| formula | symmetry | theory | result |
|---|---|---|---|
| AlAs | P4<sub>2</sub>/mnm | SCAN+rVV10 | cell volume 190.1 Å³; number of formula units Z 4 |
| Ti<sub>2</sub>Ta<sub>4</sub>CN<sub>5</sub> | P3m1 | DFT (PBEsol) | cell volume 125.0 Å³; number of formula units Z 1 |
| SiO2 | P21/c | DFT (PBEsol) | cell volume 354.9 Å³; number of formula units Z 8 |
| HgSn2Bi2 | I4/mmm | r²SCAN+rVV10 | cell volume 349.4 Å³; number of atoms in the cell 10 |
| BaPt2Al2 | I4/mmm | SevenNet-0 (machine-learned potential) | cell volume 212.5 Å³; number of formula units Z 2 |
| AgAl3 | Pm-3m | optB88-vdW | cell volume 69.43 Å³; number of atoms in the cell 4; volume per atom 17.36 Å³ |
| CsGe<sub>2</sub>Br<sub>5</sub> | P1 | r²SCAN+rVV10 | cell volume 271.0 Å³; number of atoms in the cell 8 |
| Y<sub>4</sub>TlInSe<sub>2</sub> | P-6m2 | DFT (r2SCAN) | cell volume (Z = 1) 215.1 Å³ |
| Sr<sub>3</sub>Pb<sub>2</sub>Nb<sub>4</sub>O<sub>15</sub> | P3m1 | DFT (r2SCAN) | cell volume 322.7 Å³; number of formula units Z 1; volume per atom 13.45 Å³ |
| Zn<sub>2</sub>SSe | R3m | Stillinger-Weber (force field) | cell volume (hexagonal axes) 257.1 Å³; number of formula units Z 3; volume per atom 21.42 Å³ |
| ZnAl2S4 | Fd-3m | DFT (r2SCAN) | cell volume (Z = 8) 1005 Å³ |
| K<sub>4</sub>ThO<sub>4</sub> | C2/m | r²SCAN+rVV10 | cell volume 366.7 Å³; number of atoms in the cell 18 |
| FeAu<sub>9</sub>Cu<sub>2</sub> | P4/mmm | EAM (force field) | cell volume 187.7 Å³; number of atoms in the cell 12; volume per atom 15.64 Å³ |
| Na2CoCl4 | Pnma | r²SCAN+U | cell volume 703.6 Å³; number of formula units Z 4; volume per atom 25.13 Å³ |
| Sc<sub>2</sub>SbTe | Pmmn | DFT (PBEsol) | cell volume 199.5 Å³; number of atoms in the cell 8 |
| GaAlP2 | P-4m2 | DFT (r2SCAN) | cell volume (4 atoms) 81.67 Å³ |